DFT results

## tetragonal Fe3B (space group I-4)
r²SCAN results
shear modulus G: 95 GPa
Young modulus: 246 GPa
expt.: Fe3B (amorphous): Young's modulus = 175.5 GPa (293 K)

## monoclinic V2MnNa2S6 (space group C2/m)
r²SCAN results
calculated E_CBM − E_VBM in the gapped spin channel: 1.50 eV

## rhombohedral WNb3Ba2O12 (space group R-3m)
r2SCAN+U results
Nb quadrupolar coupling constant CQ (absolute value): 36.3 MHz
highest Nb NQR frequency: 6.05 MHz
EFG Vzz (W): -21.8 ×10²¹ V/m²
EFG asymmetry parameter η at the W site: 0.00

## alpha-dysprosium
BLYP results
remark: 4f moments left out
spin moment of dysprosium: 0.00 μB
expt.: ordered moment = 9.5 μB (hexagonal, for Dy, neutron diffraction)

## tetragonal SnZn2GeP4 (space group I-4), in the Cd2SnGeP4 lattice
r²SCAN results
mean nearest-neighbour distance: 2.462 angstrom
average distance from the Zn site to its 4 nearest neighbors: 2.490 angstrom

## orthorhombic PdFeSb4 (space group P21212), double counting: fixed, kelvin: 600
PBEsol+DMFT at 600 K with a fixed double counting, paramagnetic results
gap in the paramagnetic DMFT spectral function: 0.0 eV
DMFT mass renormalization: 1.43
linear specific-heat coefficient γ (DMFT, per f.u.): 5.1 mJ/(mol K²)
largest long-lived local moment of the paramagnet along a single axis from dynamical mean-field theory: 0.45 μB
maximum instantaneous local moment along a single axis (DMFT): 1.77 μB

## cubic TaTi3Li2O8 (space group P4332)
PBEsol+DMFT results
maximum long-time d-shell magnetic moment in the paramagnetic phase: 0.368 μB
largest unscreened (instantaneous) d-shell local moment: 1.321 μB
mass enhancement factor: 1.563

## SrCaSn2As2 (space group P4mm)
r2SCAN+rVV10 results
average Bader volume of Sr: 19.1 Å³
average Bader volume of Ca: 15.1 Å³
average Bader volume of Sn: 30.3 Å³
average Bader volume of As: 37.4 Å³

## monoclinic C6H12N2O6P2Zn2(10-1) surface (space group P21/c), H termination above a half layer of C, N and OH, from the bulk band edges
HSE results
surface electron affinity χ: 0.09 eV

## chalcopyrite zinc silicon arsenide, Li dopant on a Zn site (Li_Zn)
r2SCAN with HSE06 band edges results
(0/-1) level relative to the valence band maximum: 0.03 eV
(0/-1) level's depth below the conduction band minimum: 1.74 eV

## orthorhombic CoPt2Ge (space group Fmmm)
r2SCAN with spin–orbit coupling results
μ_orb of Co (spins ∥ b): 0.038 μB
mL(Ge) with spins along the a direction: 0.001 μB

## monoclinic cadmium pyroniobate (space group C2/m), in the Ca2Nb2O7 lattice
HSE results
calculated bandgap energy: 4.82 eV